Calculated properties

| crystal | system | method | remark | result |
|---|---|---|---|---|
| amorphous TiO2 | Ir on Ti's site, mean over sites | HSE | this method missed its lab check; a learned potential made the glass | ε_vert(-1→0) − E_VBM 1.56 eV; vertical charge transition level below the CBM, charge -1 to 0 2.69 eV; ε_vert(-2→-1) − E_VBM 2.20 eV; vertical charge transition level below the CBM, charge -2 to -1 2.04 eV; ε_vert(-3→-2) − E_VBM 2.49 eV; vertical charge transition level below the CBM, charge -3 to -2 1.74 eV |
| La40O60 glass | Mo_La center, mean value for the sites sampled | HSE | this method missed its lab check; a learned potential made the glass | ε_vert(+1→+2) − E_VBM 1.64 eV; vertical charge transition level below the CBM, charge +1 to +2 3.14 eV; ε_vert(+1→0) − E_VBM 4.55 eV; vertical charge transition level below the CBM, charge +1 to 0 0.25 eV; ε_vert(0→+1) − E_VBM 2.03 eV; vertical charge transition level below the CBM, charge 0 to +1 2.74 eV |
| Si33.33O66.67 glass | Mg_i center, mean value for the sites sampled | HSE | this method missed its lab check; a learned potential made the glass; HSE06 spreads holes too much in silica | ε_vert(+2→+1) − E_VBM 5.66 eV; vertical charge transition level below the CBM, charge +2 to +1 1.84 eV; ε_vert(+1→+2) − E_VBM 2.28 eV; vertical charge transition level below the CBM, charge +1 to +2 5.21 eV; ε_vert(+1→0) − E_VBM 6.37 eV; vertical charge transition level below the CBM, charge +1 to 0 1.13 eV |
| La18.18Si18.18O63.64 glass | Sr_La center, mean value for the sites sampled | HSE | this method missed its lab check; a learned potential made the glass; only 1 of 6 sites gave a value | ε_vert(-1→0) − E_VBM -0.20 eV; vertical charge transition level below the CBM, charge -1 to 0 5.97 eV |
| amorphous Si2N2O | O vacancy, mean over sites | HSE | this method missed its lab check in oxides; a learned potential made the glass; only 4 of 12 sites gave a value | ε_vert(0→-1) − E_VBM 4.86 eV; vertical charge transition level below the CBM, charge 0 to -1 -0.26 eV |
| Si36.36O45.45N18.18 glass | La_Si center, mean value for the sites sampled | HSE | this method missed its lab check in oxides; a learned potential made the glass; HSE06 spreads holes too much in silica | ε_vert(0→-1) − E_VBM 3.09 eV; vertical charge transition level below the CBM, charge 0 to -1 2.39 eV |
| W25O75 glass | As_W center, mean value for the sites sampled | HSE | this method missed its lab check; a learned potential made the glass; only 3 of 6 sites gave a value | ε_vert(-2→-3) − E_VBM 3.92 eV; vertical charge transition level below the CBM, charge -2 to -3 -0.21 eV |
| amorphous La2Hf2O7 | interstitial Ag, mean over sites | HSE | this method missed its lab check; a learned potential made the glass; often inside a band | ε_vert(+2→+3) − E_VBM -0.43 eV; vertical charge transition level below the CBM, charge +2 to +3 5.78 eV; ε_vert(+1→+2) − E_VBM -0.23 eV; vertical charge transition level below the CBM, charge +1 to +2 5.58 eV |
| amorphous HfSiO4 | W on Hf's site, mean over sites | HSE | this method missed its lab check; a learned potential made the glass | ε_vert(+2→+1) − E_VBM 3.97 eV; vertical charge transition level below the CBM, charge +2 to +1 1.97 eV; ε_vert(+1→+2) − E_VBM 1.28 eV; vertical charge transition level below the CBM, charge +1 to +2 4.66 eV; ε_vert(+1→0) − E_VBM 4.91 eV; vertical charge transition level below the CBM, charge +1 to 0 1.03 eV |
| Zr16.67Si16.67O66.67 glass | Nb_Zr center, mean value for the sites sampled | HSE | this method missed its lab check; a learned potential made the glass; only 2 of 6 sites gave a value | ε_vert(0→-1) − E_VBM 5.41 eV; vertical charge transition level below the CBM, charge 0 to -1 0.09 eV |